Simulation summary

With MACE-MPA-0 (machine-learned potential), we obtain for Fe₃Rh [R3̄m] a min. optical phonon freq. at Γ (imag. as negative) of 98.11 cm^-1.
With rVV10, we obtain for Bi₂GeIn₂Te₇ [P3̄m1] a min. optical phonon freq. at Γ (imag. as negative) of -63.87 cm^-1.
With PET-OMAD-S (machine-learned potential), we obtain for GeLaSi [P6₃/mmc] a min. optical phonon freq. at Γ (imag. as negative) of 72.13 cm^-1.
Calculations on CNaOP [R3m] with SevenNet-0 (machine-learned potential) yield a min. optical phonon freq. at Γ (imag. as negative) of 48.98 cm^-1.
Calculations on alpha-Ta2C [P-3m1] (at 6 GPa) with rev-vdW-DF2 yield a min. optical phonon freq. at Γ (imag. as negative) of 131.5 cm^-1.
Calculations on BaGeHSc [P6̄m2] with PET-MAD-S 1.6 (machine-learned potential) yield a min. optical phonon freq. at Γ (imag. as negative) of -134.6 cm^-1.
With r²SCAN, we obtain for HfN₂Ta [P6̄m2] a min. optical phonon freq. at Γ (imag. as negative) of 112.0 cm^-1, a phonon resistivity ρ_ph perpendicular to c at T = 300 K of 41.45 μΩ-cm, a ρ_c (phonon-limited, 300 K) of 18.04 μΩ-cm, a λ of 0.546 and a mean free path of electrons at 300 K of 5.276 nm.
With r²SCAN, we obtain for Mg₂Si [Fm3̄m] (biaxially strained by -1.5% in the (001) plane) a min. optical phonon freq. at Γ (imag. as negative) of 262.0 cm^-1.
Calculations on SrMg2Sb2 [P-3m1] (+2% biaxial strain in the (0001) plane) with PBEsol yield a min. optical phonon freq. at Γ (imag. as negative) of 72.32 cm^-1, a directionally averaged lattice thermal conductivity κ_L at 300 K of 5.559 W m-1 K-1, a 300 K lattice thermal conductivity (LTC) transverse to the c axis of 5.761 W m-1 K-1, a c-axis lattice thermal conductivity at 300 K of 5.155 W m-1 K-1 and an isotopically pure lattice thermal conductivity κ_pure at 300 K, averaged over x, y and z of 5.641 W m-1 K-1.
With PET-OMat-S (machine-learned potential), we obtain for hexagonal B₂Mg (biaxially strained by -0.8% in the (112̄0) plane) a min. optical phonon freq. at Γ (imag. as negative) of 329.3 cm^-1.
With PBEsol, we obtain for C15 ZrV2 [Fd-3m] a min. optical phonon freq. at Γ (imag. as negative) of 127.7 cm^-1.
With PBEsol, we obtain for Pb₂S₂SeSn [I4/mmm] a min. optical phonon freq. at Γ (imag. as negative) of 32.88 cm^-1.
With PBEsol, we obtain for Ruddlesden-Popper Ba₂O₄Sn (uniaxially strained by +0.8% along [001]) a min. optical phonon freq. at Γ (imag. as negative) of 85.44 cm^-1, a directionally averaged lattice thermal conductivity κ_L at 300 K of 4.204 W m-1 K-1, a 300 K lattice thermal conductivity (LTC) transverse to the c axis of 4.602 W m-1 K-1, a c-axis lattice thermal conductivity at 300 K of 3.406 W m-1 K-1 and an isotopically pure lattice thermal conductivity κ_pure at 300 K, averaged over x, y and z of 4.221 W m-1 K-1.
Calculations on Ge₂TaTi [R3̄m] with r²SCAN yield a min. optical phonon freq. at Γ (imag. as negative) of 138.0 cm^-1.
Calculations on tetragonal AuBr₃Cs perovskite with PBEsol yield a min. optical phonon freq. at Γ (imag. as negative) of 33.44 cm^-1.
Calculations on Cl₂Ti [Fm3̄m] with CHGNet 0.3.0 (machine-learned potential) yield a min. optical phonon freq. at Γ (imag. as negative) of -172.6 cm^-1.
With PBEsol, we obtain for Ge₂HfTi [P4/mmm] a min. optical phonon freq. at Γ (imag. as negative) of 78.58 cm^-1, a phonon resistivity ρ_ph perpendicular to c at T = 300 K of 43.25 μΩ-cm, a ρ_c (phonon-limited, 300 K) of 42.75 μΩ-cm, a λ of 0.239 and a mean free path of electrons at 300 K of 9.421 nm.
With PBEsol, we obtain for delafossite CuGaO₂ a min. optical phonon freq. at Γ (imag. as negative) of 130.6 cm^-1, a directionally averaged lattice thermal conductivity κ_L at 300 K of 27.75 W m-1 K-1, a 300 K lattice thermal conductivity (LTC) transverse to the c axis of 20.90 W m-1 K-1 and an isotopically pure lattice thermal conductivity κ_pure at 300 K, averaged over x, y and z of 28.25 W m-1 K-1.
With SevenNet-l3i5 (machine-learned potential), we obtain for Al₃S₂ [R32] a min. optical phonon freq. at Γ (imag. as negative) of 48.55 cm^-1.
Calculations on Li₂NaP [Fm3̄m] with r²SCAN yield a min. optical phonon freq. at Γ (imag. as negative) of 188.5 cm^-1.
Calculations on GaInN₃Sc [P3m1] with PBEsol yield a min. optical phonon freq. at Γ (imag. as negative) of 110.9 cm^-1, a mean electronic dielectric constant ε_∞ of 9.397 and a static refractive index n(0) averaged over directions of 3.066.
Calculations on Na₄SSe [P4/mmm] (biaxially strained by +1% in the (001) plane) with PET-MAD-S 1.6 (machine-learned potential) yield a min. optical phonon freq. at Γ (imag. as negative) of 115.1 cm^-1.
With SevenNet-0 (machine-learned potential), we obtain for AsBaCu [P6̄m2] a min. optical phonon freq. at Γ (imag. as negative) of 83.11 cm^-1.
Calculations on TaW₂ [P3̄m1] with r²SCAN yield a min. optical phonon freq. at Γ (imag. as negative) of 152.9 cm^-1, a phonon resistivity ρ_ph perpendicular to c at T = 300 K of 4.332 μΩ-cm, a ρ_c (phonon-limited, 300 K) of 4.380 μΩ-cm, a λ of 0.191 and a mean free path of electrons at 300 K of 22.39 nm.